Simulation summary

[GGA-PBEsol] TiNiSi [F-43m]: unit-cell volume (12 atoms) = 167.9 Å³
[GGA-PBE] B2 FeRh: unit-cell volume = 27.44 Å³, number of formula units Z = 1
[HSE12s] ZrV2N [P4/nmm]: unit-cell volume = 102.1 Å³, number of formula units Z = 2
[SCAN+rVV10] HfSi5N8 [I-4]: unit-cell volume (Z = 2) = 289.7 Å³
[r²SCAN] Ca4N2Te [Cmcm]: unit-cell volume (28 atoms) = 595.6 Å³
[r²SCAN] SrCu2Zn2 [C2/c]: unit-cell volume (20 atoms) = 390.2 Å³
[MACE-MPA-0 (machine-learned potential)] PtCoSi [F-43m]: unit-cell volume (Z = 4) = 167.4 Å³
[DFT-LDA] Ge2In2O5 [P-3m1]: unit-cell volume (Z = 1) = 115.8 Å³
[r²SCAN] Mo3N2 [P6_3/mmc]: unit-cell volume (Z = 2) = 112.7 Å³, volume per atom = 11.27 Å³
[r²SCAN] D022 ZrAl3 [I4/mmm]: unit-cell volume = 139.7 Å³, number of formula units Z = 2, volume per atom = 17.46 Å³
[r²SCAN] CuTi2Se4 [C2/m]: unit-cell volume = 274.3 Å³, number of formula units Z = 2, volume per atom = 19.59 Å³
[GGA-PBEsol] CaYZn2Ga4 [Amm2]: unit-cell volume = 295.4 Å³, number of atoms in the cell = 16
[GGA-PBEsol] Mg2ScSn [P4/mmm]: unit-cell volume = 84.95 Å³, number of atoms in the cell = 4, volume per atom = 21.24 Å³
[r²SCAN] LaB6 [Pm-3m]: unit-cell volume = 71.61 Å³, number of formula units Z = 1
[r²SCAN] Cr2RhPt9 [P4/mmm]: unit-cell volume = 178.6 Å³, number of atoms in the cell = 12
[r²SCAN] MgHgSe2 [I-42d]: unit-cell volume = 445.1 Å³, number of formula units Z = 4, volume per atom = 27.82 Å³
[HSE06+D3(BJ)] Bi3ScS3Te3 [Pm]: unit-cell volume (10 atoms) = 273.3 Å³, volume per atom = 27.33 Å³
[PBE+D3(BJ)] MoWS4 [P-6m2]: unit-cell volume = 104.0 Å³, number of formula units Z = 1
[GGA-PBE] C49 TiSi2 [Cmcm]: unit-cell volume = 173.4 Å³, number of atoms in the cell = 12
[r²SCAN] AgIBr6 [Fm-3m]: unit-cell volume = 1280 Å³, number of atoms in the cell = 32, volume per atom = 40.00 Å³
[PET-OMat-S+D3(BJ) (machine-learned potential)] corundum-type In2O3: unit-cell volume (hexagonal axes, 30 atoms) = 391.3 Å³
[HSE] Al3BP4 [Amm2]: unit-cell volume = 290.0 Å³, number of formula units Z = 2
[PET-OMat-S (machine-learned potential)] Sc3CoAl3Ge2 [P-62m]: unit-cell volume (9 atoms) = 153.6 Å³
[rVV10] Mg3CdHf4Co6 [Pm]: unit-cell volume = 232.3 Å³, number of atoms in the cell = 14
[MACE-MPA-0 (machine-learned potential)] Ni2AuGa [Pmma]: unit-cell volume (Z = 2) = 106.6 Å³, volume per atom = 13.32 Å³
[rVV10] Hg7InS6Cl5 [P-1]: unit-cell volume (38 atoms) = 994.8 Å³
[r2SCAN+D3(BJ)] In3GaTe2Se2 [P3m1]: unit-cell volume = 502.3 Å³, number of formula units Z = 2
[DFT-LDA] SrTaNO2 [P4mm]: unit-cell volume (5 atoms) = 64.37 Å³
[HSE12] PtAg3 [Pm-3m]: unit-cell volume (Z = 1) = 67.38 Å³, volume per atom = 16.84 Å³
[r2SCAN+rVV10] BaInSb [P3m1]: unit-cell volume = 107.3 Å³, number of atoms in the cell = 3
[GGA-PBEsol] AuBiS [P1]: unit-cell volume = 154.6 Å³, number of formula units Z = 2
[DFT-LDA] WTaMo4 [Cmmm]: unit-cell volume (Z = 2) = 185.5 Å³